DFT results

DFT-PBEsol gives Al3Hf2Ru [P63/mmc, #194] a formation energy of -0.57 eV atom⁻¹.

DFT (r2SCAN) predicts that Pd8SeTe2 [C2/m, #12] has a formation energy of -0.23 eV atom⁻¹.

r²SCAN+rVV10 gives C15H14N2O6 [P-1] a formation energy of -0.28 eV atom⁻¹.

r²SCAN+rVV10 gives Pm2TbTe6Tl3 [C2/m, #12] a formation energy of -1.25 eV atom⁻¹.

mBEEF gives LuMg2O6W [R3, #146] (remark: doubtful: it includes the strain energy of another functional's geometry) a formation energy of -2.83 eV atom⁻¹.

r²SCAN+rVV10 predicts that AgCl5MgPb [C2/c, #15] has a formation energy of -1.46 eV atom⁻¹.

DFT (r2SCAN) gives NiPtW [Imm2, #44] a formation energy of -0.21 eV atom⁻¹.

DFT (r2SCAN) predicts that B2N4Sr3 [Immm, #71] has a formation energy of -1.24 eV atom⁻¹.

DFT (r2SCAN) predicts that F8KNpTl2 [I-4m2, #119] has a formation energy of -3.00 eV atom⁻¹.

r²SCAN+rVV10 gives Bi2LaMg [P4/nmm, #129] a formation energy of -0.75 eV atom⁻¹.

r²SCAN+rVV10 gives C16H13N3O4S2 [P-1, #2] a formation energy of -0.14 eV atom⁻¹.

DFT (r2SCAN) gives a random alloy of Fe0.75Mn0.25Si [P213] a formation energy of -0.29 eV atom⁻¹.